compound & space group & functional & remark & result \\
\hline
S3TeVW & P3m1 & DFT-r2SCAN & another spin order may be lower & total spin moment per formula unit 1.06 μB \\
O6ThTi2 & C2/c & DFT-r2SCAN & - & magnetic moment 0.00 μB per formula unit \\
Co2CuRu3 & P3m1 & MS0 & another spin order may be lower & magnetic moment per formula unit 3.79 μB \\
half-Heusler AuMnSb & - & vdW-DF-cx & not the ground state & total magnetic moment 4.63 μB/formula unit \\
FeAl & Pm-3m & DFT-PBEsol & other calculations of this phase find no net moment & magnetic moment per formula unit 0.68 μB \\
GaLi8Pt4Sb3 & P-43m & DFT-r2SCAN & - & magnetic moment 0.00 μB/formula unit \\
Li8Mn5O10 & P1 & r2SCAN+U & - & total spin moment 0.00 μB/formula unit \\
AgAs2AuMn2 & P-4m2 & DFT-PBEsol & another spin order may be lower & net magnetic moment 6.98 μB per formula unit \\
Mg2V3O9 & Cc & r2SCAN+U & - & total magnetic moment 0.00 μB/formula unit \\
B3Fe5Mn & Cmcm & DFT-r2SCAN & - & total spin moment 14.42 μB/formula unit \\
AlHo2Ni2 & Immm & DFT-r2SCAN & 4f moments left out & net moment 0.00 μB/formula unit \\
CoMn2SiV4 & R-3m & DFT-r2SCAN & - & total magnetic moment 0.77 μB per formula unit \\